Calculated properties

formula	space group	theory	d ln μ/d ln V of the magnetic moment μ	incompressibility K [GPa]
Hf2FeRh	P4/mmm	r²SCAN	2.47	171